DFT results

r2SCAN meta-GGA predicts that MnIr4Ga3 (Pmmm) has a unit cell volume (8 atoms) of 111.0 Å³.